Simulation summary

Calculations on monoclinic CuMgInTe3 (space group Cc) with hybrid DFT (HSE06) yield a total spin moment of 0.00 μB/formula unit.
With DFT (r2SCAN), we obtain for Sr4TiRuO8 (space group Cmmm) (remark: other calculations of this phase find no net moment) a total spin moment of 2.00 μB/formula unit.
With r2SCAN+rVV10, we obtain for rhombohedral Cs3Au3P2 (space group R-3m) a total spin moment of 0.00 μB/formula unit.
Calculations on orthorhombic TlSrCl3 (space group Cmcm) with r2SCAN+rVV10 yield a total spin moment of 0.00 μB/formula unit.
Calculations on monoclinic CrTaSe4 (space group P2/m) with r2SCAN+rVV10 yield a total spin moment of 0.00 μB/formula unit.
With DFT-PBEsol, we obtain for orthorhombic Ba2BiFeS5 (space group Pnma) (remark: in its own antiferromagnetic order) a total spin moment of 0.00 μB/formula unit.
Calculations on rhombohedral Li3Ni3IO8 (space group R-3m) with r2SCAN+U yield a total spin moment of 0.00 μB/formula unit.
With r2SCAN+rVV10, we obtain for monoclinic PbCr2S4 (space group P2/m) a total spin moment of 6.00 μB/formula unit.
With r2SCAN0, we obtain for trigonal MgCo3Mn6O16 (space group P3m1) (remark: not the ground state) a total spin moment of 27.00 μB/formula unit.
With r2SCAN+rVV10, we obtain for monoclinic Cu2HgSiTe2Se2 (space group C2) a total spin moment of 0.00 μB/formula unit.
With DFT-PBE, we obtain for tetragonal Ti3CrGaAl11 (space group P4mm) (remark: another spin order may be lower) a total spin moment of 1.90 μB/formula unit.
Calculations on rhombohedral KZr5O2N4 (space group R-3m) with DFT (r2SCAN) yield a total spin moment of 0.00 μB/formula unit.
Calculations on triclinic AuSnF6 (space group P-1) with r2SCAN+rVV10 yield a total spin moment of 0.00 μB/formula unit.
With DFT (r2SCAN), we obtain for rhombohedral Sc2(CN2)3 (space group R-3c) a total spin moment of 0.00 μB/formula unit.
With r2SCAN+D4, we obtain for BiCu2SbS4 (space group Pmc21) a total spin moment of 0.00 μB/formula unit.
Calculations on rhombohedral PbSb2Se2S2 (space group R-3m) with r2SCAN+rVV10 yield a total spin moment of 0.00 μB/formula unit.
With DFT (r2SCAN), we obtain for tetragonal Mg2Ru3TaO12 (space group I41md) a total spin moment of 3.00 μB/formula unit.
With DFT-PBE, we obtain for orthorhombic Fe3CoPdNi (space group Amm2) (remark: another spin order may be lower) a total spin moment of 10.62 μB/formula unit.
With DFT (r2SCAN), we obtain for monoclinic La3AlCrS7 (space group P21) a total spin moment of 0.00 μB/formula unit.
Calculations on tetragonal Fe5Pt4Pd (space group P4/mmm) with DFT (r2SCAN) (remark: another spin order may be lower) yield a total spin moment of 17.77 μB/formula unit.
With DFT (r2SCAN), we obtain for rhombohedral V6ZnSn (space group R-3m) a total spin moment of 0.00 μB/formula unit.
Calculations on tetragonal NaFeI4 (space group I-4) with rev-vdW-DF2 (remark: not the ground state) yield a total spin moment of 5.00 μB/formula unit.
Calculations on cubic W6OsPt (space group Pm-3) with DFT (r2SCAN) yield a total spin moment of 0.00 μB/formula unit.
Calculations on monoclinic HoBO3 (space group C2/c) with DFT (r2SCAN) (remark: 4f moments left out) yield a total spin moment of 0.00 μB/formula unit.